First-principles data

orthorhombic MgPdPtAg (space group Pmmm, orthorhombic) was studied in r2SCAN meta-GGA, where its ΔEf equals -0.46 eV atom⁻¹.

In on Hf's site next to Si on Hf's site in monoclinic HfO2 (space group P21/c) was studied in HSE06 hybrid DFT (remark: some electrons of In_Hf–Si_Hf(-2) may be the host's own), where its total magnetic moment in charge state -2 equals 1 μB.

Within TM, tetragonal AlPdAu6 (space group I4/mmm, tetragonal) is found to have a volume of 16.4 Å^3/atom.

Within r2SCAN meta-GGA, Cs2TiGe3O9 (space group P63/m) is found to have a me* in the ab plane of 8.4 m0 and an electron m* (∥ c) of 0.75 m0.

MgBr2/PtSSe bilayer was studied in HSE06 with r²SCAN's spin-orbit shift, where its calculated Eg(PtSSe) equals 2.11 eV and its calculated Eg(MgBr2) equals 5.90 eV.

CdI2-type silicon(IV) sulfide (space group P-3m1, trigonal) was studied in AMSET without the carriers' screening of phonons (r²SCAN's bands fitted to HSE06's, with spin-orbit coupling), where its AMSET thermopower at n = 10¹⁹ cm⁻³ and T = 900 K equals -489 uV/K, its polar optical phonon scattering rate of electrons in the pure crystal at 900 K equals 176.3 per ps, its polar optical phonon (POP) fraction of intrinsic electron scattering at 900 K equals 74 % and its σ (AMSET, ne = 10¹⁹ cm⁻³, T = 900 K) equals 26 S/cm.

trigonal Na3Y2TiSe6 (space group P-3m1, trigonal) (double counting: fixed, bands: pbesol, kelvin: 600) was studied in PBEsol+DMFT at 600 K with a fixed double counting, paramagnetic, where its DMFT gap in the paramagnetic phase equals 0.0 eV, its mass enhancement m*/m from DFT+DMFT equals 2.73, its DMFT-calculated electronic heat capacity coefficient per f.u. equals 51.3 mJ/(mol K²), its largest long-lived local moment along one axis in paramagnetic DMFT equals 0.96 μB and its largest single-axis instantaneous local moment from dynamical mean-field theory equals 1.57 μB.

Within r²SCAN+rVV10, triclinic C12H17ClN4O (space group P-1, triclinic) is found to have a Bader volume averaged over C sites of 7.6 Å³, a Bader volume averaged over H sites of 6.1 Å³, a Bader volume averaged over O sites of 17.1 Å³, a Bader volume averaged over N sites of 14.2 Å³ and a Bader volume averaged over Cl sites of 30.2 Å³.

Within revTPSS, monoclinic ICl (iodine(I) chloride) (space group P21/c, monoclinic) (remark: it relaxed far from the starting structure) is found to have a unit-cell edge length a of 13.287 angstrom, a b of 6.306 angstrom, a length of lattice vector c of 11.773 angstrom and an interaxial angle β of 107.56 deg.

Within r2SCAN meta-GGA, the (110) face of cubic Sr6Mg2N (space group Fm-3m, cubic) (2 Sr termination above Sr2Mg2N) is found to have an electron work function of 2.83 eV.

Within r2SCAN meta-GGA, tetragonal Sc2WCoOs4B2 (space group P4/mbm, tetragonal) (spin polarization neglected) is found to have a mass per unit volume of 14.10 g/cc, an atomisation energy per atom of 7.05 eV atom⁻¹ and a DOS at the Fermi level of 0.479 per eV per atom.

monoclinic Ca3YTi4O12 (space group Pm, monoclinic) was studied in HSE06 hybrid DFT, where its calculated energy gap for one spin direction equals 4.57 eV.

tetragonal CuZrP2 (space group P4/nmm, tetragonal) was studied in r²SCAN+D3(BJ)-ATM, where its calculated bandgap equals 0.00 eV.

triclinic KInPuCl5 (space group P-1, triclinic) was studied in r²SCAN+U, where its ΔE_hull equals 47 meV per atom and its mass per unit volume equals 3.53 g/cc.

Within r2SCAN meta-GGA, orthorhombic InBr (indium monobromide) (space group Cmcm, orthorhombic) is found to have a ΔEf of -0.77 eV atom⁻¹. Measurements on it find a formation enthalpy of -175.3 kJ/mol (298 K).

orthorhombic Zr2Rh3Pt3 (space group Pmmm, orthorhombic) was studied in r2SCAN meta-GGA, where its density of states at the Fermi level with spin-orbit coupling equals 0.71 per eV per atom and its atomization energy per atom with SOC equals 6.26 eV atom⁻¹.

Rb2BaOs2O7 (space group I4/mmm) was studied in r2SCAN meta-GGA, where its electron effective mass equals 0.89 m0.

Within SevenNet-l3i5 (machine-learned potential), rhombohedral Sc2Bi3Sb3S12 (space group R3, rhombohedral) is found to have a transverse acoustic velocity vT in polycrystalline form of 1.625 km s⁻¹ and a θD^el of 181.7 K.

Within r2SCAN meta-GGA, Fe2RhAu (space group I4/mmm) is found to have a reflectance at a wavelength of 450 nm of 55 %, a reflectance at a wavelength of 550 nm of 61 %, a reflectance at a wavelength of 633 nm of 64 % and a reflectance at a wavelength of 650 nm of 64 %.

monoclinic Mg2Ge3O8 (space group C2/m, monoclinic) was studied in r2SCAN meta-GGA, where its ΔE_hull equals 37 meV per atom, its atomisation energy per atom equals 5.10 eV atom⁻¹ and its mass per unit volume equals 4.88 g/cc.

monoclinic Ca2AgSbO6 (space group P21/m, monoclinic) was studied in r2SCAN meta-GGA, where its mass per unit volume equals 5.27 g/cc, its energy above the lowest-energy combination of other phases equals 51 meV per atom and its atomisation energy per atom equals 4.62 eV atom⁻¹.

The (112) face of tetragonal Ba3O(CO4) (space group I4/mcm, tetragonal) (alternate slab termination) was studied in r2SCAN meta-GGA (remark: may be polar), where its E_surf equals 1.10 J/m^2.

tetragonal Sc2Zn2Sn (space group P4/mbm, tetragonal) was studied in r2SCAN meta-GGA, where its (ρλ)_max (worst transport axis) equals 30.0 ×10⁻¹⁶ Ω m².

Within r2SCAN meta-GGA, monoclinic HfZrNiSi2 (space group C2/m, monoclinic) is found to have a ⟨q_Bader⟩(Hf) of 1.53 e, a ⟨q_Bader⟩(Zr) of 1.38 e, a ⟨q_Bader⟩(Ni) of -0.85 e and a ⟨q_Bader⟩(Si) of -1.03 e.